Y<sub>2</sub>CuZnAs<sub>2</sub>O<sub>2</sub> [P-4m2, No. 115] was studied in DFT (r2SCAN), where its volume of the unit cell equals 134.5 Å³, its number of atoms in the cell equals 8 and its volume per atom equals 16.81 Å³.
Within rev-vdW-DF2, Ni<sub>2</sub>CuSn [I4/mmm, No. 139] is found to have a volume of the unit cell of 105.3 Å³ and a number of atoms in the cell of 8.